Task: estimate the r2SCAN with spin–orbit coupling result for electrons in Sc2(CO3)3 in I213 (remark: The electrons are so heavy that they may hop rather than move in bands, which the calculation assumes).
Answer: Seebeck coefficient S at T = 600 K and doping concentration 1e+18 cm⁻³ -869 μV K⁻¹, Seebeck coefficient S at T = 600 K and doping concentration 1e+19 cm⁻³ -671 μV K⁻¹, Seebeck coefficient S at T = 600 K and doping concentration 1e+20 cm⁻³ -472 μV K⁻¹ and Seebeck coefficient S at T = 600 K and doping concentration 1e+21 cm⁻³ -274 μV K⁻¹

Task: estimate the HSE06 hybrid DFT result for Be vacancy in BeSiAsP in Cc (remark: further charges may be stable).
Answer: (−/2−) thermodynamic transition level above the valence band edge 0.95 eV and (−/2−) thermodynamic transition level below the conduction band edge 0.76 eV

Task: estimate the r2SCAN meta-GGA result for Ca2NiCu4Ga3 in P-4m2.
Answer: intraband plasma frequency 5.55 eV, rms Fermi velocity ⟨v_F²⟩^(1/2) 6.52 ×10⁵ m/s, ρ·λ 10.8 ×10⁻¹⁶ Ω m², minimum plasma frequency 4.13 eV, highest plasma frequency ωp in any direction 6.14 eV and resistivity scaling figure of merit ρλ for the best axis 8.92 ×10⁻¹⁶ Ω m²

Task: estimate the r2SCAN meta-GGA result for hexagonal Mn3Ge in P63/mmc.
Answer: vibrational Helmholtz energy A_vib at 50 K 32 meV per atom, vibrational Helmholtz energy A_vib at 100 K 29 meV per atom, vibrational Helmholtz energy A_vib at 200 K 13 meV per atom, vibrational Helmholtz energy A_vib at 298 K -15 meV per atom, vibrational Helmholtz energy A_vib at 600 K -142 meV per atom and vibrational Helmholtz energy A_vib at 1000 K -370 meV per atom

Q: What does r2SCAN meta-GGA give for Mg6CuIn in I4/mmm?
A: The EFG Vzz (Cu) is 0.94 ×10²¹ V/m², the η of the EFG at Cu is 0.00, the magnitude of the Cu quadrupole coupling constant is 4.98 MHz, the highest NQR transition frequency for Cu is 2.49 MHz, the EFG Vzz (In) is -1.08 ×10²¹ V/m² and the η of the EFG at In is 0.00.

Q: What does optPBE-vdW give for AgIr7 in P4/mmm?
A: The density of states N(E) averaged over approximately EF ± 0.2 eV is 0.962 states/eV per atom.

Q: What does r2SCAN meta-GGA give for Ba(NH3)(BH4)2 in Pnma?
A: The hole Fröhlich parameter αh is 13.9 and the ⟨ħω_LO⟩ is 37 meV.

Q: What does SevenNet-0 (machine-learned potential) give for Sr2LuPO6 in Fm-3m?
A: The lowest optical phonon frequency at Γ (imaginary shown as negative) is 79.03 cm^-1.